| crystal | symmetry | functional | result |
|---|---|---|---|
| Pd2ZnSi2 | C2/m | r2SCAN meta-GGA | imaginary part of the interband dielectric function at 3 eV 14; imaginary part of the interband dielectric function at 5 eV 7.2 |
| Ca$_{6}$N$_{2}$Sn$_{3}$Sr | Cmmm | r2SCAN meta-GGA | 44 component of the elastic stiffness tensor in Voigt notation 38.7 GPa; 55 component of the elastic stiffness tensor in Voigt notation 47.4 GPa; 66 component of the elastic stiffness tensor in Voigt notation 43.3 GPa |